DFT results

r²SCAN predicts that Rb3PO4 (Pnma) has an energy above hull of 0.0 meV/atom, a cohesive energy of 4.48 eV/atom and a density of 3.83 g/cm³.

r²SCAN+rVV10 predicts that Cs3KOBr2 (Immm) has an energy above hull of 40 meV/atom, a cohesive energy of 2.96 eV/atom and a density of 3.81 g/cm³.

r²SCAN gives PuMg2H7 (P41212) an energy above hull of 13 meV/atom, a cohesive energy of 2.68 eV/atom, a density of 5.67 g/cm³ and a formation energy with spin-orbit coupling of -0.369 eV/atom.

r²SCAN+rVV10 gives C6H4B2O4 (Pbca) an energy above hull of 430 meV/atom, a cohesive energy of 5.60 eV/atom and a density of 1.70 g/cm³.

r²SCAN+U gives Cs2MnNb6Cl18 (R-3) an energy above hull of 0.0 meV/atom and a density of 3.84 g/cm³.

r²SCAN+U gives Cs2MnZr3O8 (R3m) an energy above hull of 42 meV/atom and a density of 4.57 g/cm³.

r²SCAN gives Na3Ac2(BO3)3 (Amm2) an energy above hull of 6 meV/atom, a cohesive energy of 6.06 eV/atom, a density of 5.07 g/cm³ and a formation energy with spin-orbit coupling of -2.854 eV/atom.

r²SCAN gives Sn2GeF6 (P-1) an energy above hull of 34 meV/atom, a cohesive energy of 4.07 eV/atom, a density of 4.41 g/cm³ and a formation energy with spin-orbit coupling of -2.322 eV/atom.

r²SCAN gives LaCo5 (Cmmm) an energy above hull of 66 meV/atom, a cohesive energy of 4.55 eV/atom and a density of 8.11 g/cm³. In experiments on LaCo5 (P6/mmm), the density is 8.03 g/cm³ (X-ray density).

r²SCAN+rVV10 predicts that RbGe2SbCl8 (P-1) has an energy above hull of 71 meV/atom, a cohesive energy of 3.04 eV/atom, a density of 3.09 g/cm³ and a formation energy with spin-orbit coupling of -1.184 eV/atom.

r²SCAN gives Ta2O5 (C2) an energy above hull of 413 meV/atom, a cohesive energy of 6.98 eV/atom, a density of 9.34 g/cm³ and a formation energy with spin-orbit coupling of -2.671 eV/atom. Measurements on Ta2O5 (phase not stated) find a density of 8.2 g/cm³ (given as specific gravity) and a formation enthalpy of -489 kcal/mol, or -3.029 eV/atom (298 K). Measurements on Ta2O5 (rhombic) find a cohesive energy of 7.1745 eV per atom (0 K).

r²SCAN+rVV10 predicts that Ba2LuAlSe5 (P-1) has an energy above hull of 0.0 meV/atom, a cohesive energy of 4.93 eV/atom and a density of 5.61 g/cm³.

r²SCAN gives LiHgPS4 (I-4) an energy above hull of 0.0 meV/atom, a cohesive energy of 3.05 eV/atom, a density of 3.68 g/cm³ and a formation energy with spin-orbit coupling of -0.586 eV/atom.

r²SCAN+U predicts that MnV2TeO7 (P-1) has an energy above hull of 0.0 meV/atom, a density of 4.56 g/cm³ and a formation energy with spin-orbit coupling of -2.093 eV/atom.

r²SCAN gives CuMgGe2O6 (C2/c) an energy above hull of 34 meV/atom, a cohesive energy of 4.88 eV/atom and a density of 4.96 g/cm³.

r²SCAN gives TlSrRhF6 (Imma) an energy above hull of 41 meV/atom, a cohesive energy of 4.26 eV/atom, a density of 5.59 g/cm³ and a formation energy with spin-orbit coupling of -2.619 eV/atom.

r²SCAN+U gives Ba2W3O10 (C2/m) an energy above hull of 41 meV/atom and a density of 8.01 g/cm³.

r²SCAN gives Ce2Hf2O5S2 (I4/mmm) an energy above hull of 0.0 meV/atom, a cohesive energy of 7.11 eV/atom, a density of 6.75 g/cm³ and a formation energy with spin-orbit coupling of -3.397 eV/atom.

r²SCAN predicts that Li2CeO3 (Cmmm) has an energy above hull of 35 meV/atom, a cohesive energy of 5.42 eV/atom and a density of 4.45 g/cm³.

r²SCAN+U predicts that Li4CrOsO6 (C2) has an energy above hull of 0.0 meV/atom, a density of 5.75 g/cm³ and a formation energy with spin-orbit coupling of -2.066 eV/atom.

r²SCAN+rVV10 gives GeNTe (Cm) an energy above hull of 173 meV/atom, a cohesive energy of 3.76 eV/atom, a density of 4.01 g/cm³ and a formation energy with spin-orbit coupling of 0.035 eV/atom.

r²SCAN+U gives Na3Cr3VO8 (C2) an energy above hull of 23 meV/atom and a density of 4.13 g/cm³.

r²SCAN predicts that La2Ti3O9 (P21) has an energy above hull of 90 meV/atom, a cohesive energy of 6.88 eV/atom and a density of 4.75 g/cm³.

r²SCAN+U gives MnRhSnO6 (P42nm) an energy above hull of 80 meV/atom, a density of 6.47 g/cm³ and a formation energy with spin-orbit coupling of -1.543 eV/atom.